## PbTiS2 in R-3m
r2SCAN meta-GGA results
E_f: -1.2 eV per atom

## Ge2 Rh1 Sr1 in Cmcm, No. 63
r2SCAN with the coupling to phonons results
r2SCAN Sommerfeld coefficient: 7.34 mJ/(mol K²)